Within vdW-DF-cx, SnSb (space group P6/mmm) is found to have a unit-cell volume of 55.49 Å³ and a number of formula units Z of 1. NaCuBi2O2S2 (space group P-4m2) was studied in MACE-MPA-0+D3(BJ) (machine-learned potential), where its unit-cell volume equals 134.5 Å³, its number of atoms in the cell equals 8 and its volume per atom equals 16.81 Å³. Within r²SCAN, ScZrN (space group Cm) is found to have a unit-cell volume (126 atoms) of 1949 Å³. Within LDA, Al₆Pt₄RhRu (space group I4/mmm) is found to have a unit-cell volume (24 atoms) of 329.3 Å³. Within r2SCAN+rVV10+SOC, Cu₄Au₅ (space group I4/mmm) is found to have a unit-cell volume of 263.3 Å³ and a number of atoms in the cell of 18. Within rev-vdW-DF2, SbOBr₃ (space group C2/m) is found to have a unit-cell volume of 524.8 Å³ and a number of formula units Z of 4. Within rSCAN, GaAs is found to have a unit-cell volume of 181.8 Å³ and a number of atoms in the cell of 8. Within r2SCAN+rVV10, GaCdAgTe₃ (space group C222₁) is found to have a unit-cell volume (24 atoms) of 759.1 Å³ and a volume per atom of 31.63 Å³. Pd₄Pt₂ZrHf (space group P4/mmm) was studied in MACE-MPA-0 (machine-learned potential), where its unit-cell volume equals 130.7 Å³, its number of formula units Z equals 1 and its volume per atom equals 16.34 Å³. β-Si₃N₄ was studied in r²SCAN, where its unit-cell volume equals 145.5 Å³, its number of formula units Z equals 2 and its volume per atom equals 10.39 Å³. Ga₃Ag₂LiO₆ (space group C2/m) was studied in MACE-MPA-0 (machine-learned potential), where its unit-cell volume equals 293.3 Å³, its number of formula units Z equals 2 and its volume per atom equals 12.22 Å³. Au₃Hf (space group Pmmn) was studied in vdW-DF3-opt2, where its unit-cell volume (8 atoms) equals 143.3 Å³ and its volume per atom equals 17.91 Å³. Within PET-MAD-S 1.6 (machine-learned potential), CdGeAs₂ (space group Fdd2) is found to have a unit-cell volume (32 atoms) of 808.6 Å³. SnGaKSe₄ (space group I222) was studied in BLYP, where its unit-cell volume equals 526.5 Å³ and its number of formula units Z equals 2. Within r²SCAN, Al₂CuYb (space group R-3m) is found to have a unit-cell volume (hexagonal axes) of 638.3 Å³, a number of formula units Z of 9 and a volume per atom of 17.73 Å³. YCoIn5 (space group P4/mmm) was studied in BLYP, where its unit-cell volume (7 atoms) equals 170.7 Å³. Within GGA-PBEsol, Ni₃NbSi₂ (space group C2/m) is found to have a unit-cell volume of 442.5 Å³ and a number of formula units Z of 6. Nb₁₄ZnLi₁₂O₄₂ (space group P1) was studied in r²SCAN, where its unit-cell volume equals 744.5 Å³ and its number of formula units Z equals 1. Within r²SCAN, HfZnF₆ (space group R-3) is found to have a unit-cell volume (hexagonal axes) of 348.0 Å³, a number of formula units Z of 3 and a volume per atom of 14.50 Å³. Within GGA-PBE, ordered Ge₀.₅Si₀.₅O₂ (space group C2) is found to have a unit-cell volume (24 atoms) of 387.6 Å³. PbSnAlKO₆ (space group R3) was studied in mBEEF, where its unit-cell volume (hexagonal axes, Z = 3) equals 384.8 Å³. Within GGA-PBEsol, NbYO₄ (space group P-4m2) is found to have a unit-cell volume (6 atoms) of 67.57 Å³. Within r²SCAN, PbZnCs₂ (space group Cmcm) is found to have a unit-cell volume (16 atoms) of 725.3 Å³ and a volume per atom of 45.33 Å³. Zr₇C₂ (space group P6₃/mmc) was studied in r²SCAN, where its unit-cell volume equals 353.3 Å³, its number of formula units Z equals 2 and its volume per atom equals 19.63 Å³. Within HISS, Ni3Zn3Ga (space group R-3m) is found to have a unit-cell volume (hexagonal axes, Z = 3) of 272.8 Å³. Within SevenNet-0+D3(BJ) (machine-learned potential), Cs₃F₂Cl (space group P-3m1) is found to have a unit-cell volume (Z = 1) of 190.1 Å³ and a volume per atom of 31.69 Å³. Within GGA-PBE, ordered PbSe₀.₅Te₀.₅ (space group R-3m) is found to have a unit-cell volume (hexagonal axes) of 391.6 Å³ and a number of atoms in the cell of 12. Within r2SCAN+U+rVV10, W₂NI₈ (space group P-1) is found to have a unit-cell volume (11 atoms) of 377.6 Å³. ZnCo₂V (space group P4/mmm) was studied in GGA-PBEsol, where its unit-cell volume equals 45.35 Å³, its number of atoms in the cell equals 4 and its volume per atom equals 11.34 Å³. ordered Ba₀.₅Sr₀.₅ZrO₃ (space group Fm-3m) was studied in MACE-MPA-0 (machine-learned potential), where its unit-cell volume (40 atoms) equals 604.1 Å³. Within r²SCAN, RbRaAs (space group P63/mmc) is found to have a unit-cell volume (Z = 2) of 223.6 Å³. Within GGA-PBEsol, HgZnS2 (space group P63mc) is found to have a unit-cell volume (8 atoms) of 176.9 Å³.